Calculated properties

Zn$_2$MgO$_3$ (I4/mmm), -0.8% biaxial strain in the (001) plane
functional: GGA-PBEsol
lowest optical phonon at the zone centre (negative if imaginary): 125.2 cm⁻¹
mean lattice thermal conductivity at 300 K: 13.29 W/(m K)
lattice thermal conductivity across the c axis at 300 K: 14.79 W/(m K)
mean lattice thermal conductivity at 300 K with a single isotope of each element: 13.50 W/(m K)

Pd$_3$Si$_2$ (R-3m), +1.2% biaxial strain in the (0001) plane
functional: r²SCAN
lowest optical phonon at the zone centre (negative if imaginary): 59.85 cm⁻¹